1. CdSiAsP (I2_12_12_1), conduction electrons: HSE06+SOC Seebeck coefficient α for a doping density of 1e+18/cm³ at 900 K -583 μV/K, Seebeck coefficient α for a doping density of 1e+19/cm³ at 900 K -388 μV/K, Seebeck coefficient α for a doping density of 1e+20/cm³ at 900 K -215 μV/K, Seebeck coefficient α for a doping density of 1e+21/cm³ at 900 K -103 μV/K
2. BiIn2Te4 (P4/nnc), holes: HSE06+SOC Seebeck coefficient α for a doping density of 1e+18/cm³ at 900 K 616 μV/K, Seebeck coefficient α for a doping density of 1e+19/cm³ at 900 K 441 μV/K, Seebeck coefficient α for a doping density of 1e+20/cm³ at 900 K 247 μV/K, Seebeck coefficient α for a doping density of 1e+21/cm³ at 900 K 82 μV/K
3. potassium calcium fluorocarbonate (P-6m2), conduction electrons: r2SCAN+SOC Seebeck coefficient α for a doping density of 1e+18/cm³ at 900 K -574 μV/K, Seebeck coefficient α for a doping density of 1e+19/cm³ at 900 K -377 μV/K, Seebeck coefficient α for a doping density of 1e+20/cm³ at 900 K -189 μV/K
4. pyrite-type zinc dioxide, holes: HSE06+SOC Seebeck coefficient α for a doping density of 1e+18/cm³ at 900 K 783 μV/K, Seebeck coefficient α for a doping density of 1e+19/cm³ at 900 K 585 μV/K, Seebeck coefficient α for a doping density of 1e+20/cm³ at 900 K 388 μV/K, Seebeck coefficient α for a doping density of 1e+21/cm³ at 900 K 203 μV/K
5. α-PtNa2O3, conduction electrons: r2SCAN+SOC Seebeck coefficient α for a doping density of 1e+18/cm³ at 900 K -763 μV/K, Seebeck coefficient α for a doping density of 1e+19/cm³ at 900 K -565 μV/K, Seebeck coefficient α for a doping density of 1e+20/cm³ at 900 K -367 μV/K, Seebeck coefficient α for a doping density of 1e+21/cm³ at 900 K -175 μV/K
6. Bi6GeSe10 (R-3m), conduction electrons: r2SCAN+SOC (remark: The undoped crystal's own electrons and holes change the coefficient by 10 μV/K or more up to 10¹⁸ per cm³ at 300 K, up to 10¹⁹ at 600 K and up to 10¹⁹ at 900 K, and the second set's often at heavier doping and lower temperature too. Those values hang on the gap, and on giving electrons and holes the same relaxation time. r2SCAN usually makes a gap too narrow. HSE06 gives these bands a gap of 0.18 eV) Seebeck coefficient α for a doping density of 1e+19/cm³ at 900 K -110 μV/K, Seebeck coefficient α for a doping density of 1e+20/cm³ at 900 K -121 μV/K
7. CaZnGe (P-6m2), holes: HSE06+SOC Seebeck coefficient α for a doping density of 1e+21/cm³ at 900 K 27 μV/K
8. barium phosphinate (Ccce), holes: r2SCAN+SOC Seebeck coefficient α for a doping density of 1e+18/cm³ at 900 K 742 μV/K, Seebeck coefficient α for a doping density of 1e+19/cm³ at 900 K 544 μV/K, Seebeck coefficient α for a doping density of 1e+20/cm³ at 900 K 346 μV/K, Seebeck coefficient α for a doping density of 1e+21/cm³ at 900 K 158 μV/K
9. Pt4ZrHf2Sb4 (I-42m), holes: HSE06+SOC Seebeck coefficient α for a doping density of 1e+18/cm³ at 900 K 692 μV/K, Seebeck coefficient α for a doping density of 1e+19/cm³ at 900 K 496 μV/K, Seebeck coefficient α for a doping density of 1e+20/cm³ at 900 K 302 μV/K, Seebeck coefficient α for a doping density of 1e+21/cm³ at 900 K 128 μV/K
10. foordite (tin niobate), holes: r2SCAN+SOC Seebeck coefficient α for a doping density of 1e+18/cm³ at 900 K 681 μV/K, Seebeck coefficient α for a doping density of 1e+19/cm³ at 900 K 483 μV/K, Seebeck coefficient α for a doping density of 1e+20/cm³ at 900 K 287 μV/K, Seebeck coefficient α for a doping density of 1e+21/cm³ at 900 K 106 μV/K
11. PtBaTeO6 (P312), holes: r2SCAN+SOC (remark: The holes are so heavy that they may hop rather than move in bands, which the calculation assumes) Seebeck coefficient α for a doping density of 1e+18/cm³ at 900 K 838 μV/K, Seebeck coefficient α for a doping density of 1e+19/cm³ at 900 K 640 μV/K, Seebeck coefficient α for a doping density of 1e+20/cm³ at 900 K 441 μV/K, Seebeck coefficient α for a doping density of 1e+21/cm³ at 900 K 242 μV/K
12. double perovskite TaNdSr2O6, holes: r2SCAN+SOC (remark: The holes are so heavy that they may hop rather than move in bands, which the calculation assumes) Seebeck coefficient α for a doping density of 1e+18/cm³ at 900 K 876 μV/K, Seebeck coefficient α for a doping density of 1e+19/cm³ at 900 K 677 μV/K, Seebeck coefficient α for a doping density of 1e+20/cm³ at 900 K 479 μV/K, Seebeck coefficient α for a doping density of 1e+21/cm³ at 900 K 280 μV/K